{"compound": "tetragonal K₂CrBr₄", "space_group": "P4/mmm, tetragonal", "method": "r2SCAN + SOC", "Cr orbital moment for magnetization along the c axis [Bohr magnetons]": 0.004, "Br orbital moment for magnetization along the c axis [Bohr magnetons]": 0.002, "m_orb(Cr) for M ∥ a [Bohr magnetons]": 0.003, "m_orb(Br) for M ∥ a [Bohr magnetons]": 0.001}
{"compound": "antiperovskite MgCo₃C", "space_group": "Pm3̄m, cubic", "method": "r2SCAN + SOC", "C orbital moment for magnetization along the c axis [Bohr magnetons]": -0.003, "m_orb(Co) for M ∥ a [Bohr magnetons]": 0.049, "m_orb(C) for M ∥ a [Bohr magnetons]": 0.000}
{"compound": "Sc12Co6Zn", "space_group": "Im-3", "method": "r2SCAN + SOC", "m_orb(Sc) for M ∥ a [Bohr magnetons]": -0.003, "m_orb(Co) for M ∥ a [Bohr magnetons]": 0.032}
{"compound": "tetragonal Hf₂MnRu", "space_group": "P4/mmm, tetragonal", "method": "r2SCAN + SOC", "m_orb(Mn) for M ∥ a [Bohr magnetons]": -0.027}
{"compound": "tetragonal Fe₄Pt₅Au", "space_group": "P4/mmm, tetragonal", "method": "r2SCAN + SOC", "Au orbital moment for magnetization along the c axis [Bohr magnetons]": 0.010}
{"compound": "orthorhombic La₂Co₂AlC", "space_group": "Immm, orthorhombic", "method": "r2SCAN + SOC", "orbital moment μ_L of Co for b-axis magnetisation [Bohr magnetons]": 0.040}
{"compound": "tetragonal Fe₄CuZn₄", "space_group": "I4/mmm, tetragonal", "method": "r2SCAN + SOC", "Cu orbital moment for magnetization along the c axis [Bohr magnetons]": -0.003, "m_orb(Cu) for M ∥ a [Bohr magnetons]": 0.000}
{"compound": "tetragonal Fr₂FeF₆", "space_group": "I4/mmm, tetragonal", "method": "r2SCAN + SOC", "m_orb(Fe) for M ∥ a [Bohr magnetons]": -0.001}
{"compound": "tetragonal YMoMnSi₂", "space_group": "I4̄m2, tetragonal", "method": "r2SCAN + SOC", "Y orbital moment for magnetization along the c axis [Bohr magnetons]": -0.001, "Mo orbital moment for magnetization along the c axis [Bohr magnetons]": -0.011}
{"compound": "monoclinic Zr₂CoCuZn", "space_group": "P2₁/m, monoclinic", "method": "r2SCAN + SOC", "orbital moment μ_L of Co for b-axis magnetisation [Bohr magnetons]": 0.041}
{"compound": "tetragonal CrRhAl₅", "space_group": "P4/mmm, tetragonal", "method": "r2SCAN + SOC", "Rh orbital moment for magnetization along the c axis [Bohr magnetons]": 0.006, "m_orb(Rh) for M ∥ a [Bohr magnetons]": 0.004}
{"compound": "orthorhombic MoCoIr₂", "space_group": "Cmcm, orthorhombic", "method": "r2SCAN + SOC", "Co orbital moment for magnetization along the c axis [Bohr magnetons]": 0.049}
{"compound": "cubic MnPt₆In", "space_group": "Fm3̄m, cubic", "method": "r2SCAN + SOC", "Pt orbital moment for magnetization along the c axis [Bohr magnetons]": -0.014, "m_orb(Pt) for M ∥ a [Bohr magnetons]": -0.015}
{"compound": "rhombohedral CrVSe₃", "space_group": "R3̄, rhombohedral", "method": "r2SCAN + SOC", "m_orb(V) for M ∥ a [Bohr magnetons]": -0.034}
{"compound": "tetragonal C₈H₉BCuF₆N₄", "space_group": "P4/nbm, tetragonal", "method": "r2SCAN + SOC", "Cu orbital moment for magnetization along the c axis [Bohr magnetons]": 0.064, "m_orb(Cu) for M ∥ a [Bohr magnetons]": 0.024}
{"compound": "Fe2NiCuN", "space_group": "P4/mmm", "method": "r2SCAN + SOC", "Cu orbital moment for magnetization along [110] [Bohr magnetons]": 0.010, "N orbital moment for magnetization along [110] [Bohr magnetons]": 0.002}